BaFeRhGe9 in C2/c, No. 15 / DFT (PBE) / unit cell volume 949.4 Å³ / number of atoms in the cell 48 / volume per atom 19.78 Å³
hcp Ru in P63/mmc / DFT-LDA / unit cell volume 26.32 Å³ / number of atoms in the cell 2 / volume per atom 13.16 Å³
AlGaO3 in R32 / MACE-MPA-0 (machine-learned potential) / unit cell volume (hexagonal axes) 280.0 Å³ / number of formula units Z 6
KNaB2Cl8 in R-3, No. 148 / r2SCAN+rVV10 / unit cell volume (hexagonal axes, 36 atoms) 821.5 Å³
Ba2SrPbS4 in P2/m, No. 10 / PET-MAD-S 1.6 (machine-learned potential) / unit cell volume 240.1 Å³ / number of formula units Z 1 / volume per atom 30.01 Å³
YGe in P2_1/m, No. 11 / HSE06 hybrid DFT / unit cell volume (4 atoms) 90.51 Å³ / volume per atom 22.63 Å³
Ti5Sb3 in I4/mcm, No. 140 / PET-OMat-S (machine-learned potential) / unit cell volume (32 atoms) 602.8 Å³
CuGaSTe in I2_12_12_1, No. 24 / r2SCAN meta-GGA / unit cell volume 363.8 Å³ / number of atoms in the cell 16